Q: What does r²SCAN+DMFT at 600 K with a fixed double counting, paramagnetic, from the conductivity under 0.5 eV give for Fe2Pt in #139 (double counting: fixed, bands: r2scan, kelvin: 600, wavelength: 5000)?
A: The plasma energy of the conductivity under 0.5 eV by DMFT is 4.99 eV.